DFT results

At the HSE06+D3 level, MoO3 (space group P21) shows a magnetic moment of 0.00 μB per atom.

According to r2SCAN+rVV10, Y2CuTe3Cl (space group P3m1) has a magnetic moment of 0.00 μB per atom.

According to r2SCAN meta-GGA, Mn$_{2}$OCN$_{2}$ (space group C2) has a magnetic moment of 0.00 μB per atom.

At the r2SCAN+rVV10 level, YAsTe (space group I4/mmm) shows a magnetic moment of 0.00 μB per atom.

According to r2SCAN+rVV10, SnTh (space group Fm-3m) has a magnetic moment of 0.00 μB per atom.

At the r2SCAN+rVV10 level, CdAg$_{2}$Se$_{2}$ (space group P-3m1) shows a magnetic moment of 0.00 μB per atom.

According to r2SCAN meta-GGA, TlY$_{2}$Li (space group Fm-3m) has a magnetic moment of 0.11 μB per atom.

According to r2SCAN meta-GGA, SrSiP$_{2}$O$_{8}$ (space group P-3) has a magnetic moment of 0.00 μB per atom.

According to r2SCAN+D4, C$_{6}$H$_{6}$O$_{4}$N$_{2}$S (space group Cc) has a magnetic moment of 0.00 μB per atom.

At the GGA-PBE level, HgSr$_{5}$Ge$_{2}$ (space group I4/mcm) shows a magnetic moment of 0.00 μB per atom.

According to HSE06 hybrid DFT, CsLuC$_{2}$O$_{6}$ (space group R-3m) has a magnetic moment of 0.00 μB per atom.

According to r2SCAN meta-GGA, EuBeSi2N4 (space group P-62c) (remark: the magnetic order is undecided) has a magnetic moment of 0.88 μB per atom.

According to r2SCAN meta-GGA, Co$_{4}$Mn$_{3}$Ge (space group I4/mmm) has a magnetic moment of 1.63 μB per atom.

According to r2SCAN meta-GGA, MnLiNaO$_{2}$ (space group P-4m2) has a magnetic moment of 0.00 μB per atom.

At the r2SCAN+rVV10 level, TlSiH$_{2}$Cl (space group P2$_{1}$/m) shows a magnetic moment of 0.00 μB per atom.

According to HSE06+D3, α-palladium(II) chloride has a magnetic moment of 0.00 μB per atom.

According to r2SCAN meta-GGA, V2O5 (space group R-3m) has a magnetic moment of 0.00 μB per atom.

At the r2SCAN meta-GGA level, HfTi2S6 (space group R-3) shows a magnetic moment of 0.00 μB per atom.

According to r2SCAN meta-GGA, TiPbBaO$_{4}$ (space group P2$_{1}$) has a magnetic moment of 0.00 μB per atom.

According to r2SCAN+rVV10, BeTl$_{2}$SiTe$_{4}$ (space group I-42m) has a magnetic moment of 0.00 μB per atom.

At the r2SCAN meta-GGA level, BaZnSe2 (space group Cmc21) shows a magnetic moment of 0.00 μB per atom.

According to r2SCAN+D4, ordered Hf$_{0.5}$Ti$_{0.5}$SeS$_{2}$ (space group Pm) has a magnetic moment of 0.00 μB per atom.

According to r2SCAN meta-GGA, Be$_{2}$Rh$_{2}$La (space group I4/mmm) has a magnetic moment of 0.00 μB per atom.

According to r2SCAN+U, CoNiF$_{6}$ (space group R-3) has a magnetic moment of 0.38 μB per atom.

At the optB86b-vdW level, InCa$_{3}$GeI$_{5}$ (space group P3m1) shows a magnetic moment of 0.00 μB per atom.

According to r2SCAN+U, Cr$_{5}$Lu$_{7}$O$_{18}$ (space group P2$_{1}$/c) has a magnetic moment of 0.00 μB per atom.

At the r2SCAN meta-GGA level, Y$_{5}$S$_{7}$ (space group C2/m) shows a magnetic moment of 0.00 μB per atom.

At the r2SCAN meta-GGA level, Sc2Ir5B3 (space group P4/mbm) shows a magnetic moment of 0.00 μB per atom.

According to r2SCAN meta-GGA, CsNbO$_{3}$ (cesium niobate) (space group P2$_{1}$/c) has a magnetic moment of 0.00 μB per atom.

At the r2SCAN meta-GGA level, Pb2MgF6 (space group P-3) shows a magnetic moment of 0.00 μB per atom.

According to r2SCAN+rVV10, W3ReC3 (space group P3m1) has a magnetic moment of 0.00 μB per atom.

According to r2SCAN+rVV10, cubic perovskite Pd$_{3}$YB has a magnetic moment of 0.00 μB per atom.